DFT results

Cl6KNa2Sb (space group R3), neutral chlorine vacancy (4-fold site), supercell size: 30 atoms; MS0; total spin moment per cell 1 μB; max. atomic spin moment ms 0.346 μB
As2Au3CsRb2 (space group R-3m), neutral arsenic vacancy, supercell size: 32 atoms; TASK (remark: doubtful); total spin moment per cell 0.998 μB
Bi2Ge3O9 (space group P63/m), tungsten-for-bismuth substitution, substitution level 1/4; WC; total spin moment per cell 3.001 μB; max. atomic spin moment ms 1.967 μB
NbNiSi2 (space group P4/nmm), neutral silicon vacancy (8-fold site), supercell size: 32 atoms; r2SCAN meta-GGA (remark: doubtful); total spin moment per cell 4.75 μB
Mg2Si2PAs3 (space group C2), Ge substituting for P, 1 in 4; GGA-PBEsol; total spin moment per cell 1 μB; max. atomic spin moment ms 0.210 μB
FeK3O2 (space group P41212), sulfur-for-oxygen substitution, substitution level 1/8; TASK; total spin moment per cell 12 μB; max. atomic spin moment ms 3.025 μB
4H-S2Sn (space group P63mc), lithium-for-tin substitution, substitution level 1/8; BLYP+SOC; total spin moment per cell 2.963 μB; max. atomic spin moment ms 0.284 μB; maximum magnitude of the site-projected orbital moment 0.006 μB
AgCl3Cs2 (space group Pnma), neutral chlorine vacancy (site 1 of 3), supercell size: 48 atoms; r²SCAN+D3(BJ); total spin moment per cell 1 μB; max. atomic spin moment ms 0.230 μB
Hf2Fe3Sn (space group P63/mmc), neutral Hf vacancy, 36-atom cell; r²SCAN+rVV10 (remark: doubtful); total spin moment per cell 30 μB
ordered Cu3Ta0.5Nb0.5Se4 (space group I-4m2), antimony-for-selenium substitution (next to 3 Cu and 1 Ta), substitution level 1/16; r²SCAN+D3(BJ) (remark: doubtful); total spin moment per cell 0.222 μB; max. atomic spin moment ms 0.028 μB
RbScTl2I6 (space group R3), Mg substituting for Tl (site 1 of 2), 1 in 6; MS0; total spin moment per cell 1 μB; max. atomic spin moment ms 0.571 μB
Cs2PdS2 (space group Immm), Cl substituting for S, 1 in 14; WC; total spin moment per cell 1 μB; max. atomic spin moment ms 0.423 μB
ε-InSe, tin-for-selenium substitution (site 1 of 2), substitution level 1/16; HSE06+D3(BJ) (remark: doubtful); total spin moment per cell 2 μB; max. atomic spin moment ms 0.553 μB
La2NiRuO6 (space group P21/c), Sb substituting for Ni, 1 in 4; r2SCAN meta-GGA; total spin moment per cell 11 μB; max. atomic spin moment ms 1.654 μB
ordered Ga0.125Al0.875P0.5As0.5 (space group P1), neutral phosphorus vacancy (site 4 of 4), supercell size: 32 atoms; Hartree-Fock (remark: doubtful: a missing or small moment may come from starting with too little spin, or none); total spin moment per cell 0.000 μB; max. atomic spin moment ms 0.000 μB
CaPb2O2Cl2, neutral Cl vacancy in a sheet, 35-atom cell; r²SCAN+rVV10; total spin moment per cell 1 μB; max. atomic spin moment ms 0.084 μB
InS3Sc (space group Cc), phosphorus-for-sulfur substitution (next to 2 In and 1 Sc), substitution level 1/18; r²SCAN+D3(BJ); total spin moment per cell 1 μB; max. atomic spin moment ms 0.467 μB
ramsdellite O2Ti, calcium-for-titanium substitution, doped with 25% calcium; r2SCAN meta-GGA; total spin moment per cell 2 μB; max. atomic spin moment ms 1.054 μB
As2CdCs2Sr (space group P-4m2), germanium-for-arsenic substitution, substitution level 1/16; GGA-PBEsol; total spin moment per cell 1 μB; max. atomic spin moment ms 0.440 μB
Cl3GeK (space group P21/m), indium-for-germanium substitution, substitution level 1/6; r²SCAN+D3(BJ); total spin moment per cell 1 μB; max. atomic spin moment ms 0.260 μB
B3Be3F4NaO9Sr3 (space group R3m), neutral boron vacancy, supercell size: 46 atoms; GGA-PBEsol (remark: doubtful: the run may have ended in a false, metastable or unconverged electronic or spin state); total spin moment per cell 3 μB
AsMnO8Y2 (space group I-4m2), neutral oxygen vacancy (next to 1 As), supercell size: 36 atoms; r2SCAN meta-GGA; total spin moment per cell 6 μB; max. atomic spin moment ms 1.540 μB
ClO3Tl (space group R3m), neutral chlorine vacancy, supercell size: 35 atoms; HSE06 hybrid DFT; total spin moment per cell 1 μB
Bi2CaIn2 (space group P63/mmc), tantalum-for-calcium substitution, substitution level 1/6; WC (remark: doubtful: the moment doesn't fit the electron count, so bands are partly filled on this k-mesh); total spin moment per cell 1.222 μB; max. atomic spin moment ms 0.497 μB
K5AuCl4 (space group C2/m), Ba substituting for K (next to 6 Cl), 1 in 25; GGA-PBEsol (remark: doubtful); total spin moment per cell 0.500 μB; max. atomic spin moment ms 0.017 μB
KLiO2Zn (space group C2/m), bismuth-for-zinc substitution, substitution level 1/6; r2SCAN meta-GGA; total spin moment per cell 1 μB; max. atomic spin moment ms 0.154 μB
ordered Ba0.5Ca0.5As (space group P-6m2), germanium-for-arsenic substitution, substitution level 1/16; GGA-PBEsol (remark: doubtful: the moment doesn't fit the electron count, so bands are partly filled on this k-mesh); total spin moment per cell 0.889 μB; max. atomic spin moment ms 0.148 μB
In2MgSe4 (space group Fd-3m), antimony-for-selenium substitution, doped with 3.12% antimony; AM05; total spin moment per cell 1 μB; max. atomic spin moment ms 0.173 μB
BaCo2S3 (space group Cmcm), nitrogen-for-sulfur substitution (4-fold site), substitution level 1/12; HSE06 hybrid DFT; total spin moment per cell 19 μB; max. atomic spin moment ms 2.427 μB
La4O12Zr3 (space group R-3), chlorine-for-oxygen substitution (4-fold site), substitution level 1/24; r²SCAN+D3(BJ)-ATM; total spin moment per cell 0.999 μB; max. atomic spin moment ms 0.134 μB
LiNiSO4F (space group P-1), neutral O vacancy (site 2 of 4), 32-atom cell; GGA-PBEsol; total spin moment per cell 0.000 μB; max. atomic spin moment ms 1.607 μB
TiIrCoSi (space group F-43m), Mg substituting for Ti, 25% Mg; WC (remark: not the ground state); total spin moment per cell 6 μB; max. atomic spin moment ms 1.209 μB